Crystal; Symmetry; Functional; Result
MnRuBi2P2; Pm; MACE-MPA-0 (machine-learned potential); unit cell volume (Z = 1) 120.2 Å³
MgAl3NOF12; P1; r2SCAN+rVV10; "unit cell volume 614.5 Å³; number of atoms in the cell 54"
Ga3AlSb4; P3m1; PET-OMAD-S (machine-learned potential); "unit cell volume 229.3 Å³; number of formula units Z 1"
SnCu; R-3m; PBE; "volume of the unit cell (hexagonal axes) 115.3 Å³; number of atoms in the cell 6; volume per atom 19.22 Å³"
TaNbTiSnS8; P-1; HSE06+D3(BJ); "unit cell volume 233.0 Å³; number of atoms in the cell 12"
Zr3CN2; Cm; PBEsol; "unit cell volume 149.3 Å³; number of formula units Z 2"
cubic TaC; -; LDA; unit cell volume (Z = 4) 86.27 Å³
Sn2InN; R3m; PBEsol; "unit cell volume (hexagonal axes) 244.4 Å³; number of atoms in the cell 12"
Cd4HgSSe4; R3m; r²SCAN; "cell volume V (hexagonal axes) 847.9 Å³; number of atoms in the cell 30"
YGeTe3; R-3; r2SCAN+rVV10; conventional cell volume (hexagonal axes, 30 atoms) 1007 Å³
Ti3Mo2Zn; Cmmm; PBEsol; "cell volume V 181.9 Å³; number of formula units Z 2"
TaRuRhAl; P4mm; PET-OMat-S (machine-learned potential); "volume of the unit cell (4 atoms) 59.35 Å³; volume per atom 14.84 Å³"